When tetragonal HfZrAlN3 [I4mm] is calculated with PET-OMAD-S (machine-learned potential), the lowest ω_opt(Γ) (< 0 if imaginary) is 79.60 cm-1.

When L10 PtZn [P4/mmm] (at 5 GPa) is calculated with optB88-vdW, the lowest ω_opt(Γ) (< 0 if imaginary) is 157.9 cm-1.

We ran DFT-LDA on LiAsCl6 [R-3] and found that its lowest ω_opt(Γ) (< 0 if imaginary) is 91.94 cm-1.

When antiperovskite Sc3SnC is calculated with PET-OMat-S (machine-learned potential), the lowest ω_opt(Γ) (< 0 if imaginary) is 141.8 cm-1.